First-principles data

r²SCANh predicts that AgInSeTe (space group I2_12_12_1, no. 24) has a calculated minimum vertical band gap of 0.959 eV. MS2 predicts that Cs2SiCl6 (space group Fm-3m, no. 225) has a calculated minimum vertical band gap of 3.959 eV. HSE12s gives Ag3SbTe4 (space group I-42m, no. 121) (remark: doubtful) a calculated minimum vertical band gap of 0.414 eV. r2SCAN predicts that CdHgZn2Te4 (space group P-42m) has a calculated minimum vertical band gap of 0.846 eV. HISS+SOC predicts that C6H12N3OP (space group R3m, no. 160) has a calculated minimum vertical band gap of 6.370 eV. M06-SX predicts that ordered Si0.5Sn0.5 (space group P-6m2, no. 187) (+2% biaxial strain in the (0001) plane) has a calculated minimum vertical band gap of 0.410 eV. HSE06 gives Ga2O3 (space group Pbcn, no. 60) a calculated minimum vertical band gap of 4.493 eV. When Ga2O3 (β, monoclinic, C2/m) is measured, the smallest direct gap is 4.76 eV. HISS predicts that Ca3Sr3As4P2 (space group P-62m, no. 189) (on the lattice of Ba3Sr3As4P2) has a calculated minimum vertical band gap of 1.507 eV. r2SCAN gives InAl3BP5 (space group Cm) a calculated minimum vertical band gap of 1.346 eV. M06-HF predicts that ordered In0.25Ga0.5Al0.25P (space group P-4m2, no. 115) has a calculated minimum vertical band gap of 5.973 eV. HSE06 gives Mg3BeN2O (space group P4/mmm, no. 123) a calculated minimum vertical band gap of 2.553 eV, a GH of 75.25 GPa, a Young's modulus E in the Hill approximation of 190.9 GPa, a single-crystal elastic constant C11 of 301.4 GPa, a single-crystal elastic constant C12 of 23.16 GPa and a single-crystal elastic constant C13 of 64.15 GPa. HSE06 predicts that the (11-20) HgSnS surface (space group P3m1, no. 156) (9.9 Å film) has a calculated minimum vertical band gap of 1.681 eV. PBEsol+D3 predicts that InBPSb (space group P3m1, no. 156) has a calculated minimum vertical band gap of 0.497 eV. DD-RSH-CAM gives C6H16O4P2 (space group P-1) a calculated minimum vertical band gap of 7.283 eV. HSE06+D3 gives C6H4N2O (space group P2_1/c, no. 14) a calculated minimum vertical band gap of 3.521 eV and a directionally averaged hole effective mass (harmonic mean) of 3.692 m_0. r²SCANh+SOC gives Cd4BeTe5 (space group R3m, no. 160) a calculated minimum vertical band gap of 1.618 eV. HSE06 gives ordered In0.4Al0.6P0.8As0.2 (space group R3m, no. 160) a calculated minimum vertical band gap of 1.787 eV. LDA predicts that C6H2F4O2 (space group P2_1/c, no. 14) has a calculated minimum vertical band gap of 3.237 eV. MN12-SX predicts that alpha-GeTe (space group R3m, no. 160) (-0.5% uniaxial strain along [1-100]) has a calculated minimum vertical band gap of 1.718 eV. WC predicts that ordered K2Na0.25Li0.75As (space group Imm2, no. 44) has a calculated minimum vertical band gap of 0.384 eV. PBEsol predicts that a sheet of PbFI (+2% uniaxial strain in its plane, at right angles to a shortest lattice vector) has a calculated minimum vertical band gap of 2.612 eV. HSE06@PBE gives YAuO2 (space group P63/mmc) (-0.5% biaxial strain in the (0001) plane) a calculated minimum vertical band gap of 3.396 eV. HSE06 predicts that CsPH (space group P1, no. 1) has a calculated minimum vertical band gap of 2.873 eV, a GH of 3.41 GPa, a Young's modulus E in the Hill approximation of 9.14 GPa, an isotropic Poisson ratio (VRH) of 0.338, a vL (polycrystal) of 2.252 km/s and a speed of sound (shear waves, polycrystal) of 1.114 km/s. LAK predicts that cubic In2Ge2O7 has a calculated minimum vertical band gap of 2.471 eV. Measurements on In2Ge2O7 (C2/m) find a band gap of 4.43 eV.